DFT results

KPt(PO4)2 (P-3) was studied in r2SCAN, where its Pt-site μ_spin magnitude (incl. SOC) equals 0.15 μ_B and its net spin moment μS from a spin-orbit calculation equals 0.65 μB per formula unit.
Within r2SCAN+rVV10, a self-trapped electron in Na3SiSe4 (P21/c) is found to have a self-trapping energy EST of 1.06 eV, a level position below the CBM of 1.97 eV, a structural distortion energy ΔE_dist of 0.91 eV and a hopping barrier of 0.49 eV.
Within r2SCAN, LaPt2In (Amm2) is found to have a reflectance at a wavelength of 450 nm of 48 %, a reflectance at a wavelength of 550 nm of 50 %, a reflectance at a wavelength of 633 nm of 51 % and a reflectance at a wavelength of 650 nm of 52 %.
Pt7In3 (C2/m) was studied in r2SCAN, where its hyperbolic bandwidth equals 0.00 eV and its mean imaginary part of the interband dielectric function from 800 to 2500 nm equals 38.
paralstonite barium calcium carbonate was studied in r2SCAN, where its Raman shift Δν̃ of the most intense peak equals 142 cm-1, its Raman peak area percent (strongest line) equals 19, its differential Raman cross section per unit volume of the strongest line equals 43 ×10⁻⁹ per cm per sr, its Raman scattering efficiency integrated over the whole spectrum equals 230 ×10⁻⁹ per cm per sr and its isotropic average of the electronic dielectric tensor equals 2.69.
Within HSE06, MgTiMoO6 (P4_2nm) is found to have an ε_inf of 5.82, an index of refraction (n) of 2.41, a Δn of 0.083, a sub-gap reflectivity R of 0.171 and a high-frequency polarizability α∞ of 14.2 Å³ per formula unit.
Within r2SCAN with hybrid band edges, amorphous Si0.9Al0.1O1.67N0.19 on a 4H-SiC substrate (remark: a learned potential made the glass; this method failed a lab check: barrier for electrons) is found to have a conduction-band edge of Si0.9Al0.1O1.67N0.19 above that of 4H-SiC of 2.73 eV.
The (110) facet of long-period superstructure ε-Cu3Sn (terminated by CuSn over 2 Cu, CuSn and 2 Cu) was studied in r2SCAN, where its vacuum work function equals 4.55 eV.
Ce2S3F (Ibam) was studied in r2SCAN, where its magnetization equals 0.082 T and its spin polarisation at the Fermi level equals 100 %.
Within r2SCAN+rVV10, Ba8Pt3As (R-3m) is found to have an electron count per formula unit in the interstitial region of 0.07.
Electrons in the conduction band of Al5Sb3Te3 (Pmm2) was studied in r2SCAN with spin–orbit coupling, where its thermoelectric power (TEP) at 600 K with doping of 1e+18 per cubic centimetre equals -627 μV/K, its thermoelectric power (TEP) at 600 K with doping of 1e+19 per cubic centimetre equals -430 μV/K, its thermoelectric power (TEP) at 600 K with doping of 1e+20 per cubic centimetre equals -243 μV/K and its thermoelectric power (TEP) at 600 K with doping of 1e+21 per cubic centimetre equals -97 μV/K.
Within r2SCAN+rVV10, the In(101)/TaVO5(100) interface (remark: this method failed a lab check: work of separation) is found to have a work per unit area to separate the interface into two free surfaces of 0.371 J m-2.